First-principles data

r²SCAN+rVV10 predicts that C₁₀H₁₈CuN₂O₈ [P2₁/c] has an energy above hull of 211 meV/atom, a cohesive energy of 4.48 eV/atom and a density of 1.74 g/cm³.

DFT (r2SCAN) gives the Sr-Rh-Ir compound Sr₂Rh₂Ir [Immm] a density of 8.50 g/cm³.

r²SCAN+rVV10 predicts that C (carbon) [Fmmm] has a sunlight absorbed by an opaque piece of 73 %, a daylight through a 10 nm film of 57 %, a width of hyperbolic range of 0.00 eV and a mean interband ε2 from 800 to 2500 nm of 10.

r²SCAN+rVV10 predicts that ZrTe (zirconium monotelluride) [P6̄m2] has a density of 7.57 g/cm³, an energy above competing phases of -52 meV/atom, a cohesive energy of 5.32 eV/atom and a states at Fermi level of 0.12 per eV per atom.